Simulation summary

Task: estimate the r²SCAN+U result for tetragonal VF<sub>2</sub> (P4<sub>2</sub>/mnm) (temperature: 600 K).
Answer: median free path ℓ of the phonons that carry heat 9.0 nm, median group velocity v<sub>g</sub> of the heat carriers 2.9 km/s and median lifetime of the phonons responsible for heat conduction 2.6 ps

Task: estimate the r²SCAN with HSE06 band edges result for the Ga<sub>Na</sub> defect in monoclinic Ga<sub>2</sub>Na<sub>2</sub>GeO<sub>6</sub> (C2/m) (remark: further charges may be stable).
Answer: (2+/0) transition level above the valence band 3.38 eV and (2+/0) transition level below the conduction band 1.77 eV

Q: What does r²SCAN+rVV10 give for monoclinic ZnZr<sub>5</sub>Sb<sub>2</sub> (C2)?
A: The mean formation energy of a set of vacancies is 2.03 eV.

Task: estimate the r²SCAN result for cubic Co<sub>5</sub>Fe<sub>3</sub> (Im-3m).
Answer: d<sub>NN</sub>(Co–Co) 2.45 Å and shortest Fe–Co bond length 2.45 Å